Computed values

KMgP3O9 (R3) | r2SCAN | unsigned quadrupole coupling constant (QCC) of Mg 0.838 MHz | highest zero-field quadrupole resonance frequency of the Mg nuclei 0.251 MHz | main component Vzz of the EFG tensor at P -8.33 ×10²¹ V/m² | EFG asymmetry (P) 0.45
MgMn3TiO8 (C2/m) | r²SCAN+U | unsigned quadrupole coupling constant (QCC) of Ti 33.6 MHz | highest zero-field quadrupole resonance frequency of the Ti nuclei 7.03 MHz
Sr3TiTaO7 (Imm2) | r²SCAN+U | unsigned quadrupole coupling constant (QCC) of Ta 399 MHz | highest zero-field quadrupole resonance frequency of the Ta nuclei 81.2 MHz
KBeScSe3 (Cmcm) | r2SCAN | unsigned quadrupole coupling constant (QCC) of Be 0.342 MHz | highest zero-field quadrupole resonance frequency of the Be nuclei 0.182 MHz | main component Vzz of the EFG tensor at Sc 2.11 ×10²¹ V/m² | EFG asymmetry (Sc) 0.16 | unsigned quadrupole coupling constant (QCC) of Sc 11.2 MHz | highest zero-field quadrupole resonance frequency of the Sc nuclei 2.40 MHz
CaAlSiO4(OH) (P2_12_12_1) | r2SCAN | unsigned quadrupole coupling constant (QCC) of Al 8.85 MHz | highest zero-field quadrupole resonance frequency of the Al nuclei 2.40 MHz | main component Vzz of the EFG tensor at H 2.11 ×10²¹ V/m² | EFG asymmetry (H) 0.04 | unsigned quadrupole coupling constant (QCC) of H 0.145 MHz | highest zero-field quadrupole resonance frequency of the H nuclei 0.111 MHz
Ca2Pd2Zn3 (C2/m) | r2SCAN | unsigned quadrupole coupling constant (QCC) of Pd 169 MHz | highest zero-field quadrupole resonance frequency of the Pd nuclei 48.0 MHz
CsLiPtCl6 (P312) | r²SCAN+rVV10 | unsigned quadrupole coupling constant (QCC) of Li 0.025 MHz | highest zero-field quadrupole resonance frequency of the Li nuclei 0.013 MHz | main component Vzz of the EFG tensor at Cl 27.2 ×10²¹ V/m² | EFG asymmetry (Cl) 0.15 | unsigned quadrupole coupling constant (QCC) of Cl 53.8 MHz | highest zero-field quadrupole resonance frequency of the Cl nuclei 27.0 MHz
Zr3Ru2Pd (P4/mmm) | r2SCAN | unsigned quadrupole coupling constant (QCC) of Pd 23.8 MHz | highest zero-field quadrupole resonance frequency of the Pd nuclei 7.13 MHz
BaNiGa6 (P4/mmm) | r2SCAN | unsigned quadrupole coupling constant (QCC) of Ni 8.77 MHz | highest zero-field quadrupole resonance frequency of the Ni nuclei 4.39 MHz
Sc4MgCo (F-43m) | r2SCAN | unsigned quadrupole coupling constant (QCC) of Co 71.6 MHz | highest zero-field quadrupole resonance frequency of the Co nuclei 15.3 MHz
CaB2TeO6 (R-3) | r2SCAN | unsigned quadrupole coupling constant (QCC) of B 2.59 MHz | highest zero-field quadrupole resonance frequency of the B nuclei 1.29 MHz | main component Vzz of the EFG tensor at Te 0.82 ×10²¹ V/m² | EFG asymmetry (Te) 0.00 | main component Vzz of the EFG tensor at O -7.10 ×10²¹ V/m² | EFG asymmetry (O) 0.96
C18H12F4N2S2 (P2_1/c) | r²SCAN+rVV10 | unsigned quadrupole coupling constant (QCC) of S 26.4 MHz | highest zero-field quadrupole resonance frequency of the S nuclei 13.7 MHz